Simulation summary

Task: estimate the PBEsol, harmonic result for Mo₃KTe₃ in #176.
Answer: upper bound over lower bound of the lowest phononic bandgap from DFT-PBEsol (taken as 1 without a gap) 1.05, E_ZPE from PBEsol phonons 27.6 meV/atom and S_vib (298 K, PBEsol) 261.1 J/(mol K)